Simulation summary

Compound	Symmetry	Functional	Remark	Result
orthorhombic vanadium pentoxide	Pmmn	DFT (LDA)	doubtful: it relaxed to a cell whose proportions differ from the given one's by over 8%	unit cell volume 163.0 Å³; number of atoms in the cell 14
CS2 (carbon disulfide)	P4_2/mnm	CHGNet 0.3.0+D3(BJ) (machine-learned potential)	doubtful: it relaxed to a cell whose proportions differ from the given one's by over 8%	cell volume (6 atoms) 181.1 Å³
Ti6CrSb2	Amm2	MACE-MPA-0 (machine-learned potential)	doubtful: it relaxed to a cell whose proportions differ from the given one's by over 8%	volume of the unit cell 316.6 Å³; number of atoms in the cell 18
Mn2FeGa	F-43m	HSE12	doubtful	volume of the conventional unit cell 249.8 Å³; number of formula units Z 4; volume per atom 15.61 Å³
CaHfO2	R3m	HSEsol	-	volume of the unit cell (hexagonal axes) 145.1 Å³; number of formula units Z 3; volume per atom 12.09 Å³
BaPbW2O6	Fm-3m	DFT-HSE06	-	unit cell volume 514.4 Å³; number of atoms in the cell 40
KFeF3 (potassium iron(II) fluoride)	P4/mmm	PET-OMat-S (machine-learned potential)	-	volume of the unit cell (Z = 1) 73.47 Å³
Ta2TiWSi4	Pmm2	r2SCAN+SOC	-	cell volume V 122.1 Å³; number of formula units Z 1